DFT results

We ran r2SCAN on Sr2Pd6As3 (#189) and found that its electrical resistivity along the a axis at 300 K is 31 μΩ-cm and its electrical resistivity along the c axis at 300 K is 22 μΩ-cm. We ran PBEsol + SOC on Ba2Ga7Sn (#115) and found that its electrical resistivity along the a axis at 300 K is 14 μΩ-cm and its electrical resistivity along the c axis at 300 K is 71 μΩ-cm.